Q: What does DFT (r2SCAN) give for Sn₃P₄ [P4̄3m]?
A: The D_calc is 4.49 g/cm^3, the formation energy with respect to competing phases is 81 meV per atom and the cohesive energy per atom is 3.30 eV/atom.

Q: What does r2SCAN+rVV10 give for melt-quenched amorphous Se-Ge-As (32 at.% Ge and 13 at.% As, balance Se) (remark: a learned potential made the glass)?
A: The material density is 4.472 g/cm^3, the E is 20.595 GPa, the average CN is 2.773, the mean nearest-neighbour bond distance is 2.416 angstrom and the energy of formation is -0.136 eV/atom.

Task: estimate the DFT (r2SCAN) result for In₇NAs₆ [R3m].
Answer: D_calc 5.661 g/cm^3, mean distance to the closest neighbouring atom 2.538 angstrom, unit cell dimension a 4.218 angstrom, lattice constant c 72.37 angstrom and average As-site bond length (4 nearest neighbors) 2.617 angstrom

Q: What does r2SCAN+D4 give for Sb₂C₄O₅F₁₂ [C2/c]?
A: The D_calc is 3.10 g/cm^3 and the formation energy with respect to competing phases is 176 meV per atom.

Q: What does r2SCAN+rVV10 give for Bi₂Mg₁₅Te₁₂ [R3̄]?
A: The D_calc is 4.07 g/cm^3, the formation energy with respect to competing phases is 110 meV per atom and the cohesive energy per atom is 2.95 eV/atom.

Q: What does DFT (PBEsol) give for MgCoGe [P4/nmm]?
A: The D_calc is 5.73 g/cm^3, the formation energy with respect to competing phases is -67 meV per atom and the DOS at EF is 0.56 per eV per atom.

Q: What does DFT (r2SCAN) give for Cr₃B₄ [Immm]?
A: The D_calc is 5.77 g/cm^3, the formation energy with respect to competing phases is 11 meV per atom, the cohesive energy per atom is 5.41 eV/atom and the DOS at EF is 0.44 per eV per atom.
Experimentally, it has a density of 5.76 g/cm³ (theoretical density).

Task: estimate the DFT (r2SCAN) result for YMg₄Zr₄ [I4/mmm].
Answer: D_calc 4.25 g/cm^3, formation energy with respect to competing phases 49 meV per atom, cohesive energy per atom 3.75 eV/atom and DOS at EF 0.84 per eV per atom